Computed values

| compound | symmetry | system | functional | tensile surface stress averaged over directions [N/m] |
|---|---|---|---|---|
| (001) P₂S₈Zr surface | P4̄n2 | outermost layer a half-occupied layer of S, subsurface P | r²SCAN+rVV10 | 0.0 |
| (110) GdMoO₄ surface | I4₁/amd | outermost layer 2 O, subsurface GdMo | r²SCAN+U | 2.2 |
| (021) Fe₆Ge₅ surface | C2/m | outermost layer 3 Ge, subsurface 2 Fe | DFT (r2SCAN) | 1.7 |
| (010) Au₂Te₂Y₇ surface | Imm2 | outermost layer a half-occupied layer of YTe₂, subsurface Y | DFT (r2SCAN) | 0.7 |